First-principles data

DFT-PBEsol predicts that Ta₄V₄Fe₃Co [P4/nbm, tetragonal] has a heat of formation of -0.1 eV atom⁻¹.
DFT (LDA) gives La₂MgO₂ [I4/mmm, tetragonal] a heat of formation of -2.5 eV atom⁻¹.
DFT-r2SCAN gives SrCaNI [P6₃mc, hexagonal] a heat of formation of -1.4 eV atom⁻¹.
r2SCAN+rVV10 predicts that ReBr2Cl2 [C2/m] has a heat of formation of -0.6 eV atom⁻¹.
DFT-r2SCAN gives Y₃HfN₄ [Cmmm, orthorhombic] a heat of formation of -2.0 eV atom⁻¹.
r2SCAN+rVV10 gives EuCd₂As₂ [P3̄m1, trigonal] a heat of formation of -0.8 eV atom⁻¹.
DFT-r2SCAN predicts that ZrRhGa [P6̄2m, hexagonal] has a heat of formation of -0.9 eV atom⁻¹.
DFT-r2SCAN predicts that Fe [Fm3̄m, cubic] has a heat of formation of 0.3 eV atom⁻¹.
r2SCAN+U predicts that AlVMoO₄ [Imma, orthorhombic] has a heat of formation of -2.5 eV atom⁻¹.
DFT-r2SCAN gives Sr2Si5N8 [Cc] a heat of formation of -1.4 eV atom⁻¹.
DFT-r2SCAN predicts that Gd₂YTaO₇ [Cmcm, orthorhombic] has a heat of formation of -3.6 eV atom⁻¹.
HSE06+D3 gives LiIn [Fd3̄m, cubic] a heat of formation of -0.4 eV atom⁻¹.
DFT-r2SCAN predicts that MoPd [Pmma, orthorhombic] has a heat of formation of 0.0 eV atom⁻¹.
r2SCAN+rVV10 predicts that In₂₃C₄₀F₃₇ [P1, triclinic] (spin polarization neglected) has a heat of formation of -1.4 eV atom⁻¹.
DFT (LDA) gives Hg₃NI₃ [Pm, monoclinic] a heat of formation of -0.1 eV atom⁻¹.
PET-OMAD-S+D3(BJ) (machine-learned potential) gives Ca4Mg2As2BiSb [Cm] a heat of formation of -1.0 eV atom⁻¹.
DFT-r2SCAN predicts that CaCu(CO3)2 [P-1] has a heat of formation of -1.8 eV atom⁻¹.
DFT-r2SCAN gives Mg₂Ir₅ZnP₂ [P4/mbm, tetragonal] a heat of formation of -0.5 eV atom⁻¹.
DFT-r2SCAN gives Li₂Zr₃N₄ [P3̄m1, trigonal] a heat of formation of -1.4 eV atom⁻¹.
DFT-PBEsol predicts that Pb₄CdS₃Se₂ [I4mm, tetragonal] has a heat of formation of -0.5 eV atom⁻¹.
DFT-r2SCAN predicts that Ba₃Ag₃Zn [C2/m, monoclinic] has a heat of formation of -0.3 eV atom⁻¹.
LAK predicts that type-I clathrate K₄Si₂₃ has a heat of formation of 0.0 eV atom⁻¹.
As measured, BaMoO4 (I41/a) has a formation enthalpy of -373.8 kcal/mol (298 K). DFT-HSE06 predicts that scheelite-type BaMoO₄ has a heat of formation of -2.6 eV atom⁻¹.
DFT (LDA) predicts that Pb₃HgZn₃S₇ [R3m, rhombohedral] has a heat of formation of -0.5 eV atom⁻¹.